Simulation summary

Cu8Ge2Si (space group Immm) was studied in r²SCAN, where its width of hyperbolic range equals 0.00 eV and its mean interband ε2 from 800 to 2500 nm equals 40.
Within r²SCAN, ZrTa2C2 (space group R3m) is found to have a computed band gap of 0.00 eV.
Sc2AsTe (space group R-3m) was studied in r²SCAN, where its plasma energy equals 3.7 eV, its root mean square Fermi speed equals 0.51 ×10⁶ m/s, its states of both spins at Fermi level equals 0.48 per eV per atom, its electron phonon coupling lambda equals 0.26, its transport electron phonon coupling equals 0.30 and its phonon energy below which half of the transport coupling lies equals 22 meV.
VI2 (space group R-3m) was studied in HSE, where its sizes of the largest moments within atomic spheres (V) equals 2.70 μB.
LaPtCu (space group P-6m2) was studied in r²SCAN, where its interband ε2 (3 eV) equals 14 and its interband ε2 (5 eV) equals 6.9.
Si0.5B0.4P0.1O1.85 glass was studied in r2SCAN+rVV10 (remark: a learned potential made the glass), where its harmonic heat capacity (500 K) equals 1.04 J/(g K) and its harmonic heat capacity (600 K) equals 1.12 J/(g K).
LiSr4Si4N8F (space group P4nc) was studied in r²SCAN, where its largest shear thickness coupling k2 equals 0.1 %, its largest clamped film e31f equals 0.05 C/m² and its largest harvesting figure equals 0.02 GPa.
Zr2CuAs (space group P21/m) was studied in r2SCAN, with independent particles, where its film's extinction coefficient k at 365 nm equals 2.23 and its film's refractive index n at 365 nm equals 3.08.
Si_As in AgZnAsO4 (space group I-4) was studied in r2SCAN with HSE06 band edges (remark: further charges may be stable), where its unpaired electrons (charge 0) equals 1 and its unpaired electrons (charge -1) equals 0.00.
Within r²SCAN, Mo2GeSi3 (space group Cm) is found to have a phonon-limited resistivity at 300 K of 17.7 μΩ cm.
LaCu3Al2 (space group P6/mmm) (in the unit cell of LaAg3Al2) was studied in r2SCAN+rVV10, where its computed band gap equals 0.00 eV.
Within r2SCAN+rVV10 shifted to the HSE06 gap, ScSeBr (space group Pmmn) is found to have a refractive index at 589 nm (along a) of 2.62, a refractive index at 589 nm (along b) of 2.81 and a refractive index at 589 nm (along c) of 2.41.